DFT results

## YScZn2 (space group P4/mmm)
PET-MAD-S 1.6 (machine-learned potential) results
cell volume (4 atoms): 82.23 Å³